DFT results

Task: estimate the rVV10 result for AuGaTe$_2$ (space group P1).
Answer: conventional cell volume (Z = 2) 244.0 Å³

Task: estimate the r2SCAN result for α-NaAlO$_2$ (space group R-3m).
Answer: cell volume (hexagonal axes) 112.2 Å³, number of atoms in the cell 12 and volume per atom 9.352 Å³

Task: estimate the PBE result for Pb$_4$SnSeTe$_4$ (space group Imm2).
Answer: unit cell volume 678.9 Å³ and number of atoms in the cell 20

Q: What does EAM (force field) give for TiW4 (space group I4/m)?
A: The cell volume is 161.7 Å³ and the number of atoms in the cell is 10.

Q: What does PBEsol give for Pd2CuAu (space group P3m1)?
A: The conventional cell volume (Z = 1) is 58.04 Å³.

Q: What does PET-OMat-S (machine-learned potential) give for InGaNSb (space group R3m)?
A: The unit cell volume (hexagonal axes) is 268.9 Å³, the number of atoms in the cell is 12 and the volume per atom is 22.41 Å³.

Task: estimate the r2SCAN result for face-centered cubic W.
Answer: volume of the conventional unit cell (4 atoms) 64.83 Å³

Task: estimate the MS-PBEl result for YO$_2$ (space group C2/m).
Answer: conventional cell volume 157.8 Å³ and number of atoms in the cell 12

Task: estimate the CHGNet 0.3.0 (machine-learned potential) result for cubic double perovskite Sr$_2$CrReO$_6$.
Answer: cell volume V (Z = 4) 497.0 Å³ and volume per atom 12.43 Å³

Q: What does r2SCAN give for MgPdAu$_4$Zn$_4$ (space group R-3m)?
A: The conventional cell volume (hexagonal axes, 30 atoms) is 467.7 Å³.

Task: estimate the GAM result for RbIrSe$_2$ (space group R-3m).
Answer: volume of the unit cell (hexagonal axes, Z = 3) 304.0 Å³ and volume per atom 25.34 Å³

Q: What does GFN1-xTB (tight binding) give for B$_7$N$_4$P$_3$ (space group R3m)?
A: The cell volume V (hexagonal axes) is 354.5 Å³, the number of atoms in the cell is 42 and the volume per atom is 8.439 Å³.

Q: What does r2SCAN give for Ca$_6$MoTeO$_{12}$ (space group R-3)?
A: The cell volume (hexagonal axes, Z = 3) is 835.2 Å³.

Q: What does r2SCAN give for CsRbCa2As2 (space group P4mm)?
A: The volume of the conventional unit cell is 217.7 Å³ and the number of atoms in the cell is 6.

Task: estimate the PBEsol result for LiCu$_3$SiTe$_4$ (space group P-43m).
Answer: unit cell volume 210.2 Å³ and number of formula units Z 1

Task: estimate the MACE-MPA-0 (machine-learned potential) result for V$_2$ZrSi$_2$ (space group I4/mmm).
Answer: unit cell volume (Z = 2) 152.3 Å³

Q: What does MACE-MPA-0 (machine-learned potential) give for Sc2AsO (space group R-3m)?
A: The unit cell volume (hexagonal axes) is 189.9 Å³ and the number of formula units Z is 3.

Q: What does PBEsol give for BaCo$_4$O$_7$ (space group P6$_3$/m) (remark: not the ground state; doubtful)?
A: The unit cell volume (Z = 2) is 280.2 Å³.

Q: What does r2SCAN give for Mg$_2$SnGeP$_4$ (space group I-4)?
A: The cell volume V is 375.2 Å³, the number of formula units Z is 2 and the volume per atom is 23.45 Å³.

Q: What does PBEsol give for Fe$_2$ZnSi (space group P4/mmm)?
A: The conventional cell volume is 43.87 Å³ and the number of atoms in the cell is 4.

Task: estimate the HSE06 result for V$_4$WRu (space group P4/mmm).
Answer: conventional cell volume (6 atoms) 80.47 Å³

Q: What does PBEsol give for ordered Zn$_{0.6}$Cd$_{0.4}$S$_{0.8}$Se$_{0.2}$ (space group Cm)?
A: The conventional cell volume (20 atoms) is 438.5 Å³.

Task: estimate the LDA result for CsGaPH (space group P3m1).
Answer: conventional cell volume (Z = 1) 86.26 Å³ and volume per atom 21.57 Å³

Q: What does PBEsol give for TiP$_2$ (space group Pnma)?
A: The volume of the conventional unit cell (Z = 4) is 164.8 Å³.